Task: estimate the DFT-PBEsol result for SnZrCa2N4 [P2/m, no. 10] (at 2 GPa).
Answer: frequency of the lowest Γ-point optical mode (negative values denote imaginary frequencies) 98.06 1/cm

Task: estimate the DFT-r2SCAN result for SiGe3 [Cmcm, no. 63].
Answer: frequency of the lowest Γ-point optical mode (negative values denote imaginary frequencies) 66.71 1/cm, directionally averaged lattice thermal conductivity κL at 300 K 54.90 W/(m K) and κl,avg (300 K, no isotope scattering) 64.42 W/(m K)

Q: What does LDA+U give for UTlF6 [R-3, no. 148] (remark: doubtful)?
A: The frequency of the lowest Γ-point optical mode (negative values denote imaginary frequencies) is 48.87 1/cm.

Task: estimate the PET-OMat-S (machine-learned potential) result for RbCN [Pmmn, no. 59].
Answer: frequency of the lowest Γ-point optical mode (negative values denote imaginary frequencies) 42.28 1/cm

Task: estimate the DFT-r2SCAN result for KNaBa2Br6 [R3] (+1.5% biaxial strain in the (0001) plane, other dimensions held).
Answer: frequency of the lowest Γ-point optical mode (negative values denote imaginary frequencies) 42.61 1/cm, average ε∞ 2.623, directionally averaged long-wavelength refractive index 1.620 and birefringence (ne − no) -0.010

Q: What does DFT-PBEsol give for Nb2TiSi6 [C222, no. 21]?
A: The frequency of the lowest Γ-point optical mode (negative values denote imaginary frequencies) is 128.8 1/cm, the electron-phonon coupling strength λ is 0.243 and the conduction-electron mean free path at 300 K is 17.57 nm.

Task: estimate the DFT-r2SCAN result for Ta2K3PO9 [P-3m1, no. 164].
Answer: frequency of the lowest Γ-point optical mode (negative values denote imaginary frequencies) 151.9 1/cm, average ε∞ 4.680, directionally averaged long-wavelength refractive index 2.163 and birefringence (ne − no) -0.002

Task: estimate the DFT-r2SCAN result for Cd2SnTl2Te4 [C2/m, no. 12] (at the lattice parameters of Tl2SnZn2Te4).
Answer: frequency of the lowest Γ-point optical mode (negative values denote imaginary frequencies) 30.47 1/cm

Task: estimate the PET-OMat-S+D3(BJ) (machine-learned potential) result for Zn5HgMg2S8 [P3m1, no. 156].
Answer: frequency of the lowest Γ-point optical mode (negative values denote imaginary frequencies) 19.73 1/cm

Q: What does PET-MAD-S 1.6 (machine-learned potential) give for Pb6S5Se [C2/m]?
A: The frequency of the lowest Γ-point optical mode (negative values denote imaginary frequencies) is 26.67 1/cm.

Task: estimate the HSEsol result for Ga7Zr [Fm-3m, no. 225].
Answer: frequency of the lowest Γ-point optical mode (negative values denote imaginary frequencies) -39.19 1/cm

Task: estimate the PET-OMat-S (machine-learned potential) result for AlRhMo [I4mm, no. 107].
Answer: frequency of the lowest Γ-point optical mode (negative values denote imaginary frequencies) 171.2 1/cm

Task: estimate the DFT-PBEsol result for In2TeSSe [Cc, no. 9].
Answer: frequency of the lowest Γ-point optical mode (negative values denote imaginary frequencies) 29.89 1/cm, average ε∞ 6.193 and directionally averaged long-wavelength refractive index 2.489

Q: What does PET-OMat-S+D3(BJ) (machine-learned potential) give for Al2Ga2BAs5 [R3m, no. 160] (+1.5% (10-10) biaxial strain)?
A: The frequency of the lowest Γ-point optical mode (negative values denote imaginary frequencies) is 43.29 1/cm.

Task: estimate the DFT-r2SCAN result for orthorhombic AgCNS [Pnnm, no. 58].
Answer: frequency of the lowest Γ-point optical mode (negative values denote imaginary frequencies) 12.94 1/cm, average ε∞ 3.677 and directionally averaged long-wavelength refractive index 1.918

Q: What does DFT-r2SCAN give for TiIn2ZnO6 [R3, no. 146] (-3% axial strain in the [0001] direction)?
A: The frequency of the lowest Γ-point optical mode (negative values denote imaginary frequencies) is 116.5 1/cm, the average ε∞ is 4.907, the directionally averaged long-wavelength refractive index is 2.215 and the birefringence (ne − no) is -0.136.